Computed values

| Crystal | Space group | System | Functional | Result |
|---|---|---|---|---|
| SrMg5Br12 | #12 | - | HSE06 | calculated band gap with SOC 5.27 eV |
| ZnCoGeO4 | #63 | - | r²SCAN+U | per-atom electron population of the occupied Ge(4p) states 1.0; occupied Ge 4p band centre relative to the VBM -5.13 eV; per-atom electron population of the occupied O(2p) states 5.2; occupied O 2p band centre relative to the VBM -3.53 eV |
| BiFe(SeO3)3 | #19 | - | r²SCAN+U | valence-band separation Ev1 − Ev2 within the VBM spin channel 0.00 eV |
| TaTcS4 | Pm | - | r²SCAN+rVV10 | E_form -1.1 eV atom⁻¹ |
| SnCd3STe3 | P3m1 | -0.8% biaxial strain in the (11-20) plane | HSE06 | ε⊥ (normal to the (11-20) plane) 0.814 % |
| Fe2TlS2 | #139 | cobalt on the iron site (CoFe), 1 in 10 | r2SCAN | ΔE_sub -0.2 eV |
| LaCrSe3(101) slab | #62 | terminated by Se over La, from the bulk band edges | r2SCAN | E_vac − E_CBM 4.7 eV |
| orthorhombic SiP | Cmc21 | - | r²SCAN + SOC | Seebeck tensor component Saa at 900 K without doping -625 uV/K; thermoelectric power of the undoped crystal parallel to the b axis at 900 K -757 uV/K; thermopower S (undoped, c direction, 900 K) 269 uV/K |